Computed values

## triclinic Br8 Hg2 K1 Mn1 in P-1
r2SCAN+U+rVV10 results
average electron effective mass: 1.90 m_0

## amorphous Al$_{0.3}$Mg$_{0.28}$Si$_{0.27}$Zr$_{0.15}$O$_{0.63}$N$_{0.63}$
r2SCAN+rVV10 results
remark: a learned potential made the glass
mass density (ρ): 3.408 g/cm^3
Young's modulus of elasticity: 149.729 GPa
average coordination number of the cations: 4.467
average bond distance: 1.941 Å
energy of formation: -2.180 eV atom⁻¹

## OsTe2 in Pa-3
DFT (r2SCAN) results
ΔE$_f$: -0.1 eV atom⁻¹

## tetragonal Ba1 Cu1 Se2 in P4/nmm
r2SCAN+rVV10 results
absorptive part of the interband relative permittivity at 0.5 eV: 9.5
absorptive part of the interband relative permittivity at 0.75 eV: 5.1
absorptive part of the interband relative permittivity at 1 eV: 3.0
absorptive part of the interband relative permittivity at 1.25 eV: 2.6
absorptive part of the interband relative permittivity at 1.5 eV: 2.3
absorptive part of the interband relative permittivity at 2 eV: 1.7